| Compound | Space group | Theory | Result |
|---|---|---|---|
| L21 Co2NbAl | - | r²SCAN, harmonic | r2SCAN vibrational entropy at 298 K 101.2 J/(mol K); r2SCAN wavenumber of the highest optical mode at Γ excluding the non-analytical term 324 cm⁻¹; phonon ω_min (r2SCAN, negative if imaginary, else 0) 0 cm⁻¹; lowest zone-centre optical mode frequency calculated with r2SCAN (negative if imaginary) 224 cm⁻¹; mean phonon wavenumber at the r²SCAN level 227 cm⁻¹; zero-point energy (ZPE) calculated with r2SCAN 42.2 meV atom⁻¹ |
| SrMg10Pd2 | Fmmm | r²SCAN | energy above the ground-state hull 48 meV atom⁻¹; cohesive energy of the solid 2.33 eV/atom; total DOS at the Fermi energy 0.46 per eV per atom; γ_bare 14.2 mJ/(mol K²); ρ 3.10 g/cm3 |